{"compound": "Ba12As5N2", "space_group": "C2/m", "method": "r2SCAN+rVV10", "electric field gradient V_zz at N [×10²¹ V/m²]": -0.69, "EFG asymmetry (N)": 0.73, "N quadrupolar coupling constant C_Q (absolute value) [MHz]": 0.340, "highest N NQR frequency [MHz]": 0.317}
{"compound": "Ni2Ge", "space_group": "P-1", "method": "r2SCAN", "electric field gradient V_zz at Ge [×10²¹ V/m²]": -8.17, "EFG asymmetry (Ge)": 0.35, "Ge quadrupolar coupling constant C_Q (absolute value) [MHz]": 38.7, "highest Ge NQR frequency [MHz]": 6.39}